Experimentally, unstrained In3Te4 (hR7, R-3m) has a = 4.27, c = 40.9 Å.
Task: estimate the rVV10 result for In3Te4 in #166 (ε_biax = +1% in the (0001) plane).
Answer: lattice constant a 4.429 angstrom, c-axis length 40.31 angstrom, theoretical density 6.218 g/cc, average nearest-neighbour interatomic distance 3.021 angstrom, shortest bond length from Te to its first coordination sphere 2.953 angstrom and first-shell Te bond distance (max.) 3.287 angstrom